Simulation summary

1. ordered BiSbSe0.5S0.5Te2, 2D sheet: PBE+D3(BJ) (remark: doubtful: it includes the strain energy of another functional's geometry) mixing energy relative to isostructural BiSbSeTe2 and BiSbSTe2 sheets 2.213 meV/atom